DFT results

| formula | space group | functional | result |
|---|---|---|---|
| monoclinic aluminum niobate | C2/m, no. 12 | r2SCAN meta-GGA | per-axis u_rms of O at T = 0 K 5.4 pm; per-axis u_rms of O at room temperature 7.5 pm; per-axis u_rms of Al at T = 0 K 4.3 pm; per-axis u_rms of Al at room temperature 6.1 pm; per-axis u_rms of Nb at T = 0 K 3.0 pm; per-axis u_rms of Nb at room temperature 5.2 pm |
| wurtzite-kesterite Ag2ZnSiS4 | - | r2SCAN meta-GGA | per-axis u_rms of Ag at T = 0 K 5.5 pm; per-axis u_rms of Ag at room temperature 16.7 pm |